First-principles data

| Crystal | Symmetry | Theory | Result |
|---|---|---|---|
| VRuRhAl | F-43m | r²SCAN + spin-orbit coupling | orbital moment of Ru for a-axis magnetisation 0.015 Bohr magnetons; orbital moment of Rh for a-axis magnetisation -0.012 Bohr magnetons |
| RhRuMnSb | F-43m, #216 | r²SCAN + spin-orbit coupling | orbital moment of Mn for a-axis magnetisation 0.018 Bohr magnetons; orbital moment of Ru for a-axis magnetisation -0.014 Bohr magnetons; orbital moment of Rh for a-axis magnetisation 0.017 Bohr magnetons |
| Fe7Ni | Im-3m | r²SCAN + spin-orbit coupling | orbital moment of Ni for a-axis magnetisation 0.063 Bohr magnetons |
| GaCo4Ti2Ge | R-3m, #166 | r²SCAN + spin-orbit coupling | local orbital moment on Ti for spin quantisation along the c axis -0.006 Bohr magnetons; orbital moment of Ti for a-axis magnetisation -0.006 Bohr magnetons |
| Ti3CrGaSe8 | R3m, #160 | r²SCAN + spin-orbit coupling | Ti orbital moment for magnetization along [0.50 1 0.09] -0.013 Bohr magnetons; orbital moment of Ti for a-axis magnetisation -0.005 Bohr magnetons |
| ScCoPtAl | F-43m | r²SCAN + spin-orbit coupling | orbital moment of Pt for a-axis magnetisation 0.003 Bohr magnetons |
| monoclinic Co2NiSe4 | - | r²SCAN + spin-orbit coupling | Ni orbital moment for magnetization along the b axis 0.048 Bohr magnetons |
| CuCr2Te4 | Fd-3m | r²SCAN + spin-orbit coupling | orbital moment of Cu for a-axis magnetisation 0.009 Bohr magnetons; orbital moment of Cr for a-axis magnetisation 0.009 Bohr magnetons; orbital moment of Te for a-axis magnetisation 0.005 Bohr magnetons |
| Nb6FeRu | I4/mmm | r²SCAN + spin-orbit coupling | local orbital moment on Ru for spin quantisation along the c axis 0.010 Bohr magnetons |
| Tc2VO8 | C2/m, #12 | r²SCAN + spin-orbit coupling | μ_orb of V (spins ∥ [401]) -0.041 Bohr magnetons; μ_orb of Tc (spins ∥ [401]) -0.004 Bohr magnetons |
| Ag2BiF6 | C2/m | r²SCAN + spin-orbit coupling | Ag orbital moment for magnetization along [0.61 0 1] 0.043 Bohr magnetons; Ag orbital moment for magnetization along [−0.56 0 1] 0.058 Bohr magnetons |
| Ni4CoV3 | I4/mmm, #139 | r²SCAN + spin-orbit coupling | local orbital moment on Co for spin quantisation along the c axis 0.056 Bohr magnetons; orbital moment of Co for a-axis magnetisation 0.056 Bohr magnetons; orbital moment of Ni for a-axis magnetisation 0.013 Bohr magnetons |
| Pt3MnCa2 | R-3m, #166 | r²SCAN + spin-orbit coupling | orbital moment of Mn for a-axis magnetisation 0.029 Bohr magnetons |
| Ni10CaSr | Pmmm, #47 | r²SCAN + spin-orbit coupling | orbital moment of Sr for a-axis magnetisation -0.002 Bohr magnetons; orbital moment of Ca for a-axis magnetisation -0.002 Bohr magnetons; local orbital moment on Sr for spin quantisation along the c axis -0.001 Bohr magnetons; local orbital moment on Ca for spin quantisation along the c axis -0.001 Bohr magnetons |
| MnCs2F5 | P4/mmm, #123 | r²SCAN + spin-orbit coupling | local orbital moment on Mn for spin quantisation along the c axis -0.026 Bohr magnetons |
| RuMnLaSi2 | I-4m2, #119 | r²SCAN + spin-orbit coupling | orbital moment of La for a-axis magnetisation -0.001 Bohr magnetons |
| PtNi2Mn | P4/mmm, #123 | r²SCAN + spin-orbit coupling | local orbital moment on Ni for spin quantisation along the c axis 0.041 Bohr magnetons |
| MnHfB4 | Cmmm, #65 | r²SCAN + spin-orbit coupling | local orbital moment on Mn for spin quantisation along the c axis 0.039 Bohr magnetons |
| MnCuAsS4 | Imma, #74 | r²SCAN + spin-orbit coupling | Cu orbital moment for magnetization along the b axis 0.013 Bohr magnetons; local orbital moment on Cu for spin quantisation along the c axis 0.013 Bohr magnetons |
| AuMo4V5 | P4/mmm, #123 | r²SCAN + spin-orbit coupling | local orbital moment on Au for spin quantisation along the c axis 0.008 Bohr magnetons; orbital moment of Au for a-axis magnetisation 0.012 Bohr magnetons |
| Zn3AuCo2 | Cmmm, #65 | r²SCAN + spin-orbit coupling | Co orbital moment for magnetization along the b axis 0.064 Bohr magnetons; Au orbital moment for magnetization along the b axis 0.001 Bohr magnetons; orbital moment of Co for a-axis magnetisation 0.063 Bohr magnetons |
| Ti2MnSbO8 | Cmmm, #65 | r²SCAN + spin-orbit coupling | Mn orbital moment for magnetization along [0.03 1 0] -0.026 Bohr magnetons |
| RhFe4W | F-43m, #216 | r²SCAN + spin-orbit coupling | orbital moment of W for a-axis magnetisation -0.058 Bohr magnetons; orbital moment of Fe for a-axis magnetisation 0.082 Bohr magnetons; orbital moment of Rh for a-axis magnetisation 0.059 Bohr magnetons |
| IrFeHf2 | P4/mmm, #123 | r²SCAN + spin-orbit coupling | local orbital moment on Fe for spin quantisation along the c axis 0.035 Bohr magnetons; μ_orb of Fe (spins ∥ [110]) 0.021 Bohr magnetons; μ_orb of Ir (spins ∥ [110]) 0.037 Bohr magnetons |